DFT results

* PaLi5O5 (C2/m, #12): DFT-r2SCAN unit cell volume (Z = 2) 252.6 Å³